Computed values

With r²SCAN, we obtain for SrReO3 (Pnma) a conventional cell volume (20 atoms) of 249.0 Å³. With PBEsol, we obtain for HfTaC2 (P-6m2) a cell volume V of 54.32 Å³ and a number of formula units Z of 1. With r²SCAN, we obtain for Hf3TiN (C2/m) a unit cell volume (20 atoms) of 352.4 Å³ and a volume per atom of 17.62 Å³. Calculations on GaSe (C2/m) with r2SCAN+D4 yield a unit cell volume (8 atoms) of 204.2 Å³. With PBEsol, we obtain for CaPdPtGe2 (I-4m2) a conventional cell volume (10 atoms) of 184.5 Å³ and a volume per atom of 18.45 Å³. With LDA, we obtain for TiCu3 (P4/mmm) a unit cell volume (Z = 1) of 47.86 Å³. Calculations on Ca6Mg3AgAu2 (Cmmm) with PBEsol yield a unit cell volume of 636.6 Å³ and a number of atoms in the cell of 24. Calculations on SiS2 (P63/mmc) with LDA yield a cell volume V of 102.5 Å³ and a number of formula units Z of 2. Calculations on tungsten trioxide (P4/nmm) with HSEsol yield a unit cell volume (8 atoms) of 108.6 Å³. Calculations on Pd4Mn5PtNi4 (Amm2) with PBEsol (remark: not the ground state) yield a cell volume of 368.5 Å³, a number of atoms in the cell of 28 and a volume per atom of 13.16 Å³. With SevenNet-l3i5 (machine-learned potential), we obtain for PbZnSSe (P4/mmm) a unit-cell volume (Z = 1) of 94.59 Å³. Calculations on ottemannite tin sesquisulfide (Pnma) with LDA yield a unit cell volume of 442.6 Å³ and a number of formula units Z of 4. Calculations on Hf2Zr2Se3S2Te3 (Pm) with r2SCAN+D3(BJ) yield a cell volume V (12 atoms) of 327.1 Å³. Calculations on TlInTeS4 (I-4) with PBEsol yield a volume of the unit cell of 363.9 Å³ and a number of formula units Z of 2. With r2SCAN+rVV10, we obtain for Mg2FeO3(OH)2 (P6_3/mmc) a unit cell volume of 181.0 Å³, a number of formula units Z of 2 and a volume per atom of 9.050 Å³. With PBEsol+D3(BJ)-ATM, we obtain for fcc ruthenium a volume of the conventional unit cell of 52.68 Å³ and a number of atoms in the cell of 4.